{"formula": "Mo8W2Ta", "sg": "C2/m", "xc": "r2SCAN meta-GGA", "formation energy relative to the convex hull [meV/atom]": 4, "cohesive energy [eV per atom]": 6.32, "DOS at the Fermi level [per eV per atom]": 0.45, "band value of the electronic specific heat coefficient [mJ/(mol K²)]": 11.7, "volumetric mass density [g/cm3]": 12.52, "SOC-corrected formation energy [eV per atom]": -0.051}
{"formula": "Ga2Pd2Ca", "sg": "P4/nmm", "xc": "r2SCAN meta-GGA", "formation energy relative to the convex hull [meV/atom]": 12, "cohesive energy [eV per atom]": 3.95, "DOS at the Fermi level [per eV per atom]": 0.52, "band value of the electronic specific heat coefficient [mJ/(mol K²)]": 6.10, "volumetric mass density [g/cm3]": 6.98}
{"formula": "PbCdTe2", "sg": "R-3m", "xc": "PET-OMAD-S (machine-learned potential)", "minimum optical phonon frequency ω_min at the Γ point (imaginary modes negative) [cm⁻¹]": 56.63, "mean linear thermal expansivity at 300 K [×10⁻⁶ K⁻¹]": 19.92, "linear thermal expansion coefficient perpendicular to the c axis at 300 K [×10⁻⁶ K⁻¹]": 25.20, "linear thermal expansion coefficient parallel to the c axis at 300 K [×10⁻⁶ K⁻¹]": 9.378, "Grüneisen parameter at 300 K": 1.998, "constant-pressure heat capacity at 300 K [J/(mol K)]": 102.12}
{"formula": "Bi3Pd5Ca2", "sg": "Cmc2_1", "xc": "r2SCAN meta-GGA", "formation energy relative to the convex hull [meV/atom]": 34, "cohesive energy [eV per atom]": 3.71, "DOS at the Fermi level [per eV per atom]": 0.37, "band value of the electronic specific heat coefficient [mJ/(mol K²)]": 8.7, "volumetric mass density [g/cm3]": 9.52, "SOC-corrected formation energy [eV per atom]": -0.519}